First-principles data

At the GGA-PBEsol level, LiTlRuH6 (lithium thallium ruthenium hydride) in P312 shows a unit cell volume (Z = 1) of 92.79 Å³.